Calculations on MgCu5 (Cmmm, No. 65) with r²SCAN yield a min. optical phonon freq. at Γ (imag. as negative) of 141.4 cm-1.
With r2SCAN+rVV10, we obtain for a zinc-blende ZnTe(110)/chalcopyrite AgAlTe2(110) junction, coincidence cell 2 a work of separation (WoS) of 0.17 J/m2, a shortest cross-interface distance d_min of 2.63 angstrom and an interface dipole potential step of -0.22 eV.
Calculations on Rb2Na3CuAs2 (P6_3/mmc, No. 194) with r2SCAN+rVV10 yield a formation enthalpy of -0.4 eV per atom.
Calculations on the YAs/AlN(000-1) contact with r²SCAN yield an interfacial energy of 1.67 J/m2.
Calculations on UNi4Cu (F-43m, No. 216) with r²SCAN yield a net magnetic moment μ of 0.1 Bohr magnetons per atom.
Calculations on aluminum telluride (Al2Te3) (Cc, No. 9) with r2SCAN+rVV10 shifted to the HSE06 gap yield a computed offset of the absorption onset above the band gap of 0.39 eV, a direct optical absorption onset E_onset at 10 μm⁻¹ of 2.95 eV, a 589 nm absorption coefficient due to k-conserving transitions of 0.00 per μm and a η_max of an ideal 0.5 μm thick solar cell (direct transitions only) of 10.0 %.
With r²SCAN, we obtain for LaYAu3 (Cmcm) an elastic stiffness constant C11 of 92.2 GPa, an elastic stiffness constant C12 of 49.3 GPa, an elastic stiffness constant C13 of 71.9 GPa, an elastic stiffness constant C22 of 139 GPa, an elastic stiffness constant C23 of 100 GPa and an elastic stiffness constant C33 of 126 GPa.
With r2SCAN+rVV10, we obtain for Ca(H2PO2)2 (C2/c) a density-of-states mass md* for holes of 3.8 m0, a VB effective density of states at 300 K of 1.9e+20 per cm³ and an energy spacing of the two uppermost valence bands of 0.14 eV.